Zr6MnCo12ZnAl6 (R-3) | DFT-PBEsol (remark: the magnetic order is undecided) | net magnetization: 0.1 μ_B/atom
NbMoPt6 (P4/mmm), -1% biaxial strain in the (001) plane | DFT-PBEsol | net magnetization: 0.3 μ_B/atom
GdRu2CP (Cmcm) | DFT-r2SCAN | net magnetization: 0.0 μ_B/atom
AlCoGe (#129), +2% biaxial (110) strain at constant perpendicular cell length | r2SCAN+SOC | net magnetization: 0.2 μ_B/atom
Nb$_5$Se$_8$Sr (#12) | DFT-r2SCAN | net magnetization: 0.0 μ_B/atom
AcO$_6$PdRu (#163) | DFT-r2SCAN | net magnetization: 0.0 μ_B/atom
AlCo$_2$NiPt$_2$ (#99) | LDA+SOC | net magnetization: 0.5 μ_B/atom
B$_3$CrMo (#12), superlattice with a 2 + 2 repeat | DFT-r2SCAN | net magnetization: 0.3 μ_B/atom